- InLiO (P4/mmm): RPBE unit cell volume (Z = 1) 43.32 Å³
- BaB₂SiTe₆ (P1): PBEsol volume of the conventional unit cell 279.4 Å³, number of atoms in the cell 10
- Y2Si2O7 (P41212): r²SCAN cell volume 535.5 Å³, number of formula units Z 4
- δ-HfH₂: PBEsol volume of the unit cell 102.0 Å³, number of atoms in the cell 12
- MgAl₂SnO₆ (P3̄m1): MACE-MPA-0+D3(BJ) (machine-learned potential) unit cell volume (Z = 1) 111.5 Å³
- CaScPt2Al (I-4m2): r²SCAN unit cell volume (Z = 2) 204.1 Å³
- MgLuZn (P6̄2m): rev-vdW-DF2 unit cell volume (Z = 3) 192.2 Å³, volume per atom 21.36 Å³
- Ga₄PN₂Sb (Pm): PBEsol (remark: doubtful: it relaxed to a cell whose proportions differ from the given one's by over 8%) cell volume (8 atoms) 130.7 Å³
- NaTa₃N₅ (Cmcm): r²SCAN unit-cell volume (36 atoms) 423.0 Å³, volume per atom 11.75 Å³
- Te₅Se (C2): PBEsol+D3(BJ) (remark: doubtful: it relaxed to a cell whose proportions differ from the given one's by over 8%) unit cell volume 343.3 Å³, number of atoms in the cell 12
- Co2TaSi2 (Fmmm): PBEsol cell volume 247.9 Å³, number of formula units Z 4, volume per atom 12.39 Å³
- W₃Si₂O₁₃ (P1): r2SCAN+U unit cell volume 259.4 Å³, number of atoms in the cell 18, volume per atom 14.41 Å³